Simulation summary

tetragonal MnAu4Mg3 (space group I4/mmm); LDA (VWN); magnetic moment per atom: 0.49 μB/atom
monoclinic BaCaSbF7 (space group P21/c); r²SCAN; d_NN(Sb–F): 1.99 Å; d_NN(Ca–F): 2.26 Å; d_NN(Ba–F): 2.60 Å
Nb3AlB8 (space group P6/mmm); r²SCAN; Nb 4d contribution to N(E_F) in states per eV per Nb atom: 0.76; Al 3p contribution to N(E_F) in states per eV per Al atom: 0.031; B 2p contribution to N(E_F) in states per eV per B atom: 0.095
trigonal IrCuZn (space group P3m1); r²SCAN; L* value: 84; CIELAB a* (+ red, − green): -1; CIELAB yellow-blue coordinate b*: 1; C*: 2
BaZrO3 (space group I4/mcm), interstitial O; r2SCAN with HSE06 band edges (remark: further charges may be stable); 0–0 transition energy for hole capture starting from charge state -2: 2.39 eV; structural relaxation energy after a defect of charge -2 captures a hole: 1.37 eV; peak emission energy E_em for hole capture at charge -2 (if radiative): 1.02 eV; free-to-bound emission linewidth at 300 K (hole capture in charge state -2): 0.69 eV
LiRu2(P2O7)2 (space group P-1); r²SCAN; formation energy: -2.00 eV/atom
rhombohedral Ba2Nb15O32 (space group R-3); r²SCAN; DOS-weighted average phonon frequency ω_av: 347 cm⁻¹; Debye temp. (from avg. phonon frequency): 665 K; maximum phonon gap: 24 cm⁻¹; ZPVE: 64.5 meV/atom; c_v at 298 K: 0.435 kJ/(kg K)
monoclinic CoNi (space group C2); r²SCAN; magnetic moment per atom: 1.27 μB/atom [experiment: Co0.5Ni0.5 (alloy, fcc, Fm-3m): saturation moment per atom 1.173 μB (298 K)]
rhombohedral Ba4YRe2O12 (space group R-3m); r²SCAN; number of 5p electrons per barium atom in filled states: 5.9; occupied Ba 5p band centre relative to E_F: -13.22 eV; number of 4d electrons per yttrium atom in filled states: 1.3; occupied Y 4d band centre relative to E_F: -4.80 eV; number of 5d electrons per rhenium atom in filled states: 3.9; occupied Re 5d band centre relative to E_F: -7.04 eV
rhombohedral Sc2H4S (space group R-3m); r²SCAN; mean atoms-in-molecules (AIM) basin volume for Sc: 9.5 Å^3; mean atoms-in-molecules (AIM) basin volume for H: 6.6 Å^3; mean atoms-in-molecules (AIM) basin volume for S: 21.6 Å^3
monoclinic Cs2NpBr4F2 (space group C2/m); r2SCAN+rVV10; energy above hull (E_hull): 41 meV/atom; cohesive energy of the solid: 4.08 eV/atom; crystal density: 4.92 g cm⁻³; DFT+SOC formation energy: -2.483 eV/atom
rhombohedral Rb3Y3TiS8 (space group R-3m); r2SCAN+rVV10; energy above hull (E_hull): 34 meV/atom; cohesive energy of the solid: 5.02 eV/atom; crystal density: 3.35 g cm⁻³
K2NiNp3O12 (space group C2/m); r2SCAN shifted to the HSE06 gap; long-wavelength limit of the optical refractive index n_∞: 2.05; high-frequency dielectric constant ε_∞: 4.20; refractive index at 589 nm: 2.14; Δn (long-wavelength limit): 0.017; birefringence at a wavelength of 589 nm: 0.039; reciprocal dispersive power: 15
triclinic SnN2F4 (space group P-1); r2SCAN+rVV10 (remark: has imaginary modes; without LO-TO splitting); maximum zone-center phonon frequency (no LO-TO splitting): 2412 cm⁻¹
Hg2CdZnTe4 (space group I-42m), (001) surface; r2SCAN+rVV10; surface IP: 5.39 eV
Ca5PuS6 (space group C2/m); HSE; calculated E_gap: 0.00 eV
Pb3Sn2SeTe4 (space group I4mm), at 3 GPa; r²SCAN; relative volume variation: -6.408 %
trigonal ordered Cs1.5Rb0.5KBi (space group P3m1), calculated at 300 K; r2SCAN+rVV10; lattice thermal conductivity κ_L: 0.42 W m-1 K-1; phonon thermal conductivity of the isotopically pure crystal: 0.42 W m-1 K-1; phonon thermal conductivity for a grain size of 100 nm: 0.35 W m-1 K-1; phonon thermal diffusivity D_ph: 0.51 mm²/s; volumetric specific heat at constant volume: 0.81 MJ/(m³ K); heat-capacity-weighted anharmonic linewidth (% of frequency): 5.0
ramsdellite TiO2; M06-2X; calculated largest gap near E_F: 7.523 eV; calculated HOMO-LUMO energy gap ΔE_HL: 7.523 eV [experiment: TiO2 (anatase, I41/amd): band gap 3.2 eV]
orthorhombic HoZn2 (space group Imma); r²SCAN; elastic stiffness C11: 162 GPa; elastic stiffness C12: 36.1 GPa; elastic stiffness C13: 49.9 GPa; elastic stiffness C22: 130 GPa; elastic stiffness C23: 51.8 GPa; elastic stiffness C33: 120 GPa
cubic AlV4S8 (space group F-43m); GGA-PBEsol; atomic volume: 16.5 Å³ per atom
triclinic C22H32CdN12O10 (space group P-1); HSE; calculated E_gap: 3.82 eV
CrB-type YGe (100), t_film = 4.2 Å; r²SCAN; work function: 3.78 eV
CsCl-type ThTe(100) deposited on tetragonal TeO2(100); r2SCAN+rVV10; shortest interatomic distance across the interface: 3.48 Å; potential step due to the interface dipole: -0.03 eV
orthorhombic NiTi2O5 (110) (space group Cmcm); r²SCAN; E_surf: 0.78 J/m^2
triclinic C14H14Cl2HgN2O (space group P-1); HSE; calculated lowest direct bandgap: 2.84 eV; calculated band gap including spin-orbit coupling: 2.79 eV; calculated spin-orbit-corrected direct band-gap energy: 2.84 eV
Li4Sr4Bi3Sb (space group I4mm); r²SCAN (remark: doubtful); electron effective mass: 0.53 m_0
orthorhombic ordered In0.25Ga0.5Al0.25As (space group Pmm2), biaxially strained by +1.6% in the (001) plane; r²SCAN (remark: without LO-TO splitting); maximum zone-center phonon frequency (no LO-TO splitting): 362 cm⁻¹
Na7PaO6 (space group R3); r2SCAN+SOC; hole-band spin splitting: 7 meV; valence-band spin-splitting coefficient α: 0.09 eV Å; CB spin splitting: 0.00 meV
tetragonal Mn2Pt8P (space group P4/mmm); r²SCAN; Drude plasma frequency: 4.57 eV; root-mean-square Fermi velocity: 4.70 ×10⁵ m/s; ρ·λ: 12.7 ×10⁻¹⁶ Ω m²; smallest principal plasma frequency: 4.26 eV; ħω_p (max): 4.71 eV; resistivity × MFP along the best axis: 12.3 ×10⁻¹⁶ Ω m²
Zr3TiO8 (space group Ia-3); HSE; magnetic moment per atom: 0.00 μB/atom
PbFCl-type SmOCl, electrons in the conduction band; HSE; thermopower S with 1e+18 carriers/cm³ at 900 K: -562 μV/K; thermopower S with 1e+19 carriers/cm³ at 900 K: -365 μV/K; thermopower S with 1e+20 carriers/cm³ at 900 K: -188 μV/K; thermopower S with 1e+21 carriers/cm³ at 900 K: -133 μV/K